Compound & Symmetry & Case & Functional & Remark & Result \\
\hline
La$_{2}$O$_{5}$Si & P2$_{1}$/c & holes & r²SCAN+SOC & The holes are so heavy that they may hop rather than move in bands, which the calculation assumes & Seebeck coefficient at 300 K (doping 1e+18 per cm³) 799 μV/K; Seebeck coefficient at 300 K (doping 1e+19 per cm³) 600 μV/K; Seebeck coefficient at 300 K (doping 1e+20 per cm³) 402 μV/K; Seebeck coefficient at 300 K (doping 1e+21 per cm³) 206 μV/K \\
AuPbY & F-43m & - & DFT (r2SCAN) & - & shear modulus 39 GPa; Young's modulus 100 GPa \\
C$_{15}$H$_{18}$O$_{4}$S & P-1 & - & r²SCAN+rVV10 & - & field gradient Vzz (S) -1.26 ×10²¹ V/m²; field gradient's asymmetry (S) 0.56; quadrupole coupling size (S) 2.12 MHz; highest NQR line (S) 1.11 MHz \\
AgCuGa$_{2}$Y$_{2}$ & P3m1 & - & DFT (r2SCAN) & - & plasma frequency 3.73 eV; rms Fermi velocity 5.36 ×10⁵ m/s; resistivity times mean free path 20.3 ×10⁻¹⁶ Ω m²; lowest plasma frequency 3.47 eV; highest plasma frequency 4.18 eV; resistivity times mean free path along best axis 14.0 ×10⁻¹⁶ Ω m² \\
BLiO$_{3}$Sr & P2$_{1}$/c & - & DFT (r2SCAN) & - & electrons per atom (filled shells, B 2p) 1.1; band centre from the valence band top (filled shells, B 2p) -4.07 eV; electrons per atom (filled shells, O 2p) 5.1; band centre from the valence band top (filled shells, O 2p) -2.37 eV \\
AgBr$_{4}$CoRb & P2$_{1}$/m & - & r²SCAN+U+rVV10 & - & electrons per atom (filled shells, Rb 4p) 6.0; band centre from the valence band top (filled shells, Rb 4p) -9.95 eV; electrons per atom (filled shells, Ag 4d) 9.9; band centre from the valence band top (filled shells, Ag 4d) -2.00 eV; electrons per atom (filled shells, Co 3d) 7.3; band centre from the valence band top (filled shells, Co 3d) -3.55 eV \\
Co$_{3}$Mg$_{2}$Si(11-23) & P6$_{3}$/mmc & - & DFT (r2SCAN) & - & surface energy 1.91 J/m² \\
F$_{5}$GaMg & P1 & - & r²SCAN0 & - & static permittivity 7.1 \\
Ca$_{2}$P$_{6}$Rh$_{6}$Sr & Immm & - & DFT (r2SCAN) & - & field gradient Vzz (Sr) 1.66 ×10²¹ V/m²; field gradient's asymmetry (Sr) 0.57; quadrupole coupling size (Sr) 12.2 MHz; highest NQR line (Sr) 1.98 MHz; field gradient Vzz (Ca) -0.72 ×10²¹ V/m²; field gradient's asymmetry (Ca) 0.71 \\
F$_{6}$NiTc & R-3 & - & r²SCAN+U & - & nearest neighbours (Tc–F) 1.94 Å; nearest neighbours (Ni–F) 2.00 Å \\
Ba$_{2}$GeSb$_{2}$ & C2/m & - & r²SCAN+rVV10 & - & absorption of a small sphere in water (400 to 700 nm) 12 μm²/μm³; absorption of a small sphere in water (700 to 1350 nm) 2.9 μm²/μm³ \\
MoPd$_{4}$Pt$_{3}$ & Pmmn & - & DFT (r2SCAN) & - & states at the Fermi level per eV per atom of its element (Mo 4d) 1.15; states at the Fermi level per eV per atom of its element (Pd 4d) 0.81; states at the Fermi level per eV per atom of its element (Pt 5d) 0.64 \\
B$_{2}$BaRh$_{3}$ & P6/mmm & - & DFT (r2SCAN) & - & field gradient Vzz (Ba) 29.9 ×10²¹ V/m²; field gradient's asymmetry (Ba) 0.00; quadrupole coupling size (Ba) 171 MHz; highest NQR line (Ba) 85.3 MHz; field gradient Vzz (Rh) -1.44 ×10²¹ V/m²; field gradient's asymmetry (Rh) 0.83 \\
BeBr$_{4}$Li$_{2}$ & I-42m & - & r²SCAN+rVV10 & - & electrons per atom (filled shells, Br 4p) 5.5; band centre from the valence band top (filled shells, Br 4p) -1.25 eV \\
Br$_{4}$CaCd & C2/m & - & r²SCAN+rVV10 & - & energy above hull 12 meV/atom; cohesive energy 3.24 eV/atom; density 4.30 g/cm³ \\
Ga$_{3}$Ge$_{2}$La$_{3}$Pd & P-62m & - & DFT (r2SCAN) & - & quadrupole coupling size (Pd) 31.3 MHz; highest NQR line (Pd) 9.38 MHz; field gradient Vzz (Ga) -6.79 ×10²¹ V/m²; field gradient's asymmetry (Ga) 0.18; quadrupole coupling size (Ga) 28.1 MHz; highest NQR line (Ga) 14.1 MHz \\
PaRb$_{3}$Sb$_{3}$Se$_{8}$ & R-3m & - & r²SCAN+rVV10 & - & band centre from the valence band top (filled shells, Sb 5s) -9.02 eV; electrons per atom (filled shells, Sb 5p) 2.3; electrons per atom (filled shells, Se 4p) 4.7; band centre from the valence band top (filled shells, Se 4p) -3.23 eV \\
Ba3Ca3S5 & C2/m & 2 + 2 superlattice & DFT (r2SCAN) & - & mean distance from Ca to its 5 nearest neighbours 2.912 Å; mean distance from Ba to its 5 nearest neighbours 3.145 Å \\
Bi$_{24}$HfPb$_{3}$S$_{4}$Se$_{12}$Te$_{12}$ & Cm & - & DFT (r2SCAN) & - & net moment 0.00 μB per atom \\
AgBi$_{8}$Cu$_{7}$O$_{8}$S$_{6}$Se$_{2}$ & Pmm2 & - & r²SCAN+rVV10 with the gap of HSE06, with independent particles & - & film's extinction coefficient k at 248 nm 1.59; film's refractive index n at 248 nm 2.77 \\
Ca$_{6}$GaN$_{5}$ & P6$_{3}$/mcm & N-site O (ON), 4d position, fractional coordinates 1/3, 2/3, 0 & r²SCAN with HSE06 band edges & - & transition level above valence band (+1/0) 1.60 eV; transition level below conduction band (+1/0) 0.03 eV \\
Na3Mg2NpO6 & C2/m & - & r²SCAN+U & - & volume 11.8 Å³ per atom \\
Ga$_{2}$Pd$_{2}$YZn & P-3m1 & - & DFT (r2SCAN) & - & wavelength (dip in reflectance) 400 nm; reflectance (dip in reflectance) 35 % \\
AlBP2 & P3m1 & - & rev-vdW-DF2 & - & volume 16.1 Å³ per atom \\
Ru$_{2}$Si/Si(001) Schottky junction, with interfacial Bi & - & - & DFT (r2SCAN) & - & interface energy 0.21 J/m² \\
SeTl$_{2}$ & P-3m1 & - & r²SCAN+rVV10 & - & states at Fermi level with spin-orbit coupling 0.04 per eV per atom \\
amorphous Si$_{23.1}$Zn$_{8.3}$Zr$_{4.7}$O$_{63.9}$ & - & - & r²SCAN+rVV10 & a learned potential made the glass; this method failed its lab check; its conductivities tend to be low & Allen-Feldman thermal conductivity (600 K) 0.867 W/(m K) \\
Y$_4$Te$_2$SeS & P2/m, #10 & - & r²SCAN+rVV10 & - & interband ε2 (3 eV) 4.0; interband ε2 (5 eV) 7.5 \\
As$_{4}$In$_{5}$P(100) & I4/mmm & slab thickness = 4.0 Å & DFT-PBEsol & - & calculated band gap 0.00 eV \\
BaS$_{3}$Sn$_{2}$ & P2$_{1}$/m & - & r²SCAN+rVV10 & - & mean Bader basin volume (Ba) 26.1 Å³; mean Bader basin volume (Sn) 23.9 Å³; mean Bader basin volume (S) 29.2 Å³ \\
Al$_{6}$CuIrPt & P4mm & - & DFT-PBEsol & - & energy of formation -0.41 eV per atom \\
LiAgI2 & P3m1 & - & hybrid DFT (HSE06) & - & calculated band gap 3.32 eV \\